Computed values

Task: estimate the r2SCAN result for C7Si8 in C222.
Answer: unit cell volume (Z = 4) 663.0 Å³

Task: estimate the WC result for germanium in R-3m.
Answer: unit cell volume (hexagonal axes) 57.39 Å³, number of atoms in the cell 3 and volume per atom 19.13 Å³

Task: estimate the r2SCAN result for intermetallic Zr6RhGa2 in P-62m.
Answer: unit cell volume 183.2 Å³ and number of formula units Z 1

Q: What does PBEsol give for intermetallic LaLu2Ga2 in Fmmm?
A: The unit cell volume is 502.4 Å³ and the number of formula units Z is 4.